Compound & Space group & Method & Result \\
\hline
hexagonal WC & P-6m2 & DFT (PBEsol) & unit cell volume 20.57 Å³; number of formula units Z 1 \\
Fr$_{3}$HF$_{2}$ & P$\bar{3}$m1 & PET-MAD-S 1.6 (machine-learned potential) & unit cell volume 183.1 Å³; number of formula units Z 1 \\
Al2Co & I41/amd & MACE-MPA-0 (machine-learned potential) & unit cell volume (12 atoms) 168.0 Å³ \\
Ag$_{2}$TiWO$_{6}$ & R3 & CHGNet 0.3.0 (machine-learned potential) & unit cell volume (hexagonal axes, Z = 3) 362.9 Å³; volume per atom 12.10 Å³ \\
Sr$_{2}$Au$_{6}$Sn & C2/m & PET-OMat-S (machine-learned potential) & unit cell volume 426.6 Å³; number of formula units Z 2; volume per atom 23.70 Å³ \\
ZrCoNiSi$_{2}$ & I$\bar{4}$m2 & PET-OMat-S (machine-learned potential) & unit cell volume (Z = 2) 136.5 Å³ \\
CaPbNb$_{2}$O$_{6}$ & P4/mmm & DFT-LDA & unit cell volume (Z = 1) 126.3 Å³ \\
GaBP$_{2}$ & P$\bar{4}$m2 & DFT (PBEsol) & unit cell volume 61.88 Å³; number of formula units Z 1 \\
Sc$_{3}$Ru$_{2}$Ga & P4/mmm & TM & unit cell volume 101.9 Å³; number of formula units Z 1 \\
WNb & Cmmm & vdW-DF-cx & unit cell volume 66.30 Å³; number of formula units Z 2; volume per atom 16.57 Å³ \\
Sr$_{2}$CuO$_{3}$ (distrontium copper trioxide) & Immm & r2SCAN+U & unit cell volume 174.0 Å³; number of formula units Z 2; volume per atom 14.50 Å³ \\
CaMgScWO$_{6}$ & Cm & HSE06 hybrid DFT & unit cell volume 230.7 Å³; number of atoms in the cell 20 \\
B2 NiMn & - & RPBE & unit cell volume 25.76 Å³; number of atoms in the cell 2 \\
FrSF$_{5}$ & Pnma & r2SCAN meta-GGA & unit cell volume 556.4 Å³; number of formula units Z 4 \\
antifluorite Rb2Se & Fm-3m & r2SCAN+D3(BJ)-ATM & unit cell volume (12 atoms) 510.6 Å³ \\
LaPd$_{6}$Al & P4/mmm & r2SCAN meta-GGA & unit cell volume (Z = 1) 132.7 Å³ \\
α-elemental iron & - & revPBE & unit cell volume 23.17 Å³; number of atoms in the cell 2 \\
Ra$_{2}$MnCmO$_{6}$ & Fm$\bar{3}$m & r2SCAN+U & unit cell volume 589.2 Å³; number of atoms in the cell 40; volume per atom 14.73 Å³ \\
RbK2Ag3C6 & C2/m, No. 12 & HSE06 hybrid DFT & unit cell volume 617.5 Å³; number of formula units Z 2 \\
FePd (iron palladium) & P6$_{3}$/mmc & DFT (PBE) & unit cell volume (Z = 2) 55.67 Å³; volume per atom 13.92 Å³ \\
SC16 gallium monoarsenide & - & PET-OMat-S (machine-learned potential) & unit cell volume 351.0 Å³; number of formula units Z 8 \\
Co$_{2}$ZrSi$_{2}$ & I4/mmm & SevenNet-l3i5 (machine-learned potential) & unit cell volume (10 atoms) 135.8 Å³ \\
14H-carborundum & - & DFT-LDA & unit cell volume (Z = 14) 282.1 Å³; volume per atom 10.07 Å³ \\
ScO$_{2}$ (scandium dioxide) & C2/m & SevenNet-0 (machine-learned potential) & unit cell volume 131.0 Å³; number of atoms in the cell 12 \\